According to DFT-r2SCAN, Ca3In2P4 (space group No. 15) has a cell volume (Z = 4) of 902.2 Å³.
According to DFT-PBEsol, ordered CuGaSe0.5Te1.5 (space group No. 5) has a cell volume of 405.8 Å³ and a number of atoms in the cell of 16.
At the HISS+SOC level, Cu2CdSiSe2Te2 (space group C2) shows a cell volume of 401.9 Å³, a number of atoms in the cell of 16 and a volume per atom of 25.12 Å³.
At the SevenNet-0 (machine-learned potential) level, cubic GeTe (space group Fm-3m) shows a cell volume of 216.9 Å³, a number of formula units Z of 4 and a volume per atom of 27.11 Å³.
According to DFT-r2SCAN, LiNiSi2O6 (space group No. 15) has a cell volume (Z = 4) of 392.8 Å³.
According to r2SCANh, Bi4Ge5RuO18 (space group No. 1) has a cell volume (28 atoms) of 412.4 Å³.
According to DFT-PBEsol, ZnSiN2 (zinc silicon nitride) (space group No. 156) has a cell volume (Z = 1) of 41.80 Å³ and a volume per atom of 10.45 Å³.
According to DFT-PBEsol, Sc3AgGa2 (space group No. 123) has a cell volume of 111.4 Å³ and a number of formula units Z of 1.
According to Stillinger-Weber (force field), Hg2SSe (space group No. 156) has a cell volume of 425.1 Å³ and a number of formula units Z of 4.
At the DFT-PBEsol level, KCu2S2 (space group No. 139) shows a cell volume of 184.6 Å³ and a number of atoms in the cell of 10.
At the vdW-DF3-opt2 level, AlCl3 (space group C2/m) shows a cell volume of 350.4 Å³, a number of formula units Z of 4 and a volume per atom of 21.90 Å³.
According to DFT-PBEsol, ZrTiPd4 (space group No. 65) has a cell volume of 190.1 Å³ and a number of formula units Z of 2.
At the DFT (LDA) level, BaLiSn (space group No. 194) shows a cell volume (Z = 2) of 180.4 Å³.
At the DFT-PBE level, vacancy-ordered double perovskite cesium hexabromotungstate(IV) shows a cell volume of 1356 Å³ and a number of atoms in the cell of 36.
At the MACE-MPA-0 (machine-learned potential) level, La8CoPd3 (space group No. 166) (remark: doubtful: it relaxed to a cell whose proportions differ from the given one's by over 8%) shows a cell volume (hexagonal axes, 36 atoms) of 1179 Å³.
At the DFT-PBE level, ordered Zn0.5Cd0.5Bi2O6 (space group No. 6) shows a cell volume of 260.8 Å³ and a number of atoms in the cell of 18.
At the DFT-r2SCAN level, chalcopyrite zinc tin arsenide (space group No. 122) shows a cell volume (Z = 4) of 404.5 Å³.
At the DFT-r2SCAN level, Ag3Si (space group No. 65) shows a cell volume (Z = 2) of 134.0 Å³.
At the DFT-PBE level, cubic SrTaO3 shows a cell volume (Z = 1) of 67.25 Å³ and a volume per atom of 13.45 Å³.
According to HSEsol, Cs2NaI3 (space group No. 62) has a cell volume of 1160 Å³ and a number of atoms in the cell of 24.
At the DFT-r2SCAN level, BaMg2GaSi (space group No. 107) shows a cell volume (Z = 2) of 248.0 Å³.
At the DFT-r2SCAN level, Ba3In2O5Cl2 (space group I4/mmm) shows a cell volume of 454.8 Å³, a number of atoms in the cell of 24 and a volume per atom of 18.95 Å³.
According to DFT (LDA), CdZn2Se3 (space group Imm2) has a cell volume of 282.7 Å³ and a number of formula units Z of 2.
At the DFT-PBEsol level, Sc2CoRu2Ir (space group No. 12) shows a cell volume of 182.7 Å³ and a number of atoms in the cell of 12.
According to DFT-r2SCAN, K2PtTe2 (space group No. 36) has a cell volume (Z = 4) of 671.1 Å³.
At the DFT-r2SCAN level, Cu24Al7Sn (space group No. 139) shows a cell volume (64 atoms) of 787.2 Å³.
At the PET-MAD-S 1.6 (machine-learned potential) level, Nb2Se3 (space group No. 11) shows a cell volume (Z = 2) of 208.8 Å³.
According to r2SCAN+U, La4NiMn3O12 (space group No. 148) has a cell volume (hexagonal axes, 60 atoms) of 712.2 Å³ and a volume per atom of 11.87 Å³.
According to DFT-r2SCAN, Y3NpPu2N6 (space group No. 12) has a cell volume (Z = 2) of 358.6 Å³.
According to revPBE, rock-salt sodium iodide has a cell volume (8 atoms) of 298.5 Å³.
According to r2SCAN+rVV10, CaCo2SiO6 (space group No. 12) has a cell volume of 214.0 Å³ and a number of atoms in the cell of 20.
At the CHGNet 0.3.0 (machine-learned potential) level, ordered Hf0.5Ti0.5O2 (space group No. 166) shows a cell volume (hexagonal axes) of 183.5 Å³ and a number of atoms in the cell of 18.